Computed values

## ordered ZnTe0.2Se0.8 (space group I-4m2)
the study of doping limits (r2SCAN+rVV10, against HSE06's band edges) results
n-type doping limit below the conduction band minimum: 0.05 eV
VBM-referenced Fermi energy at the hole-doping limit: -0.48 eV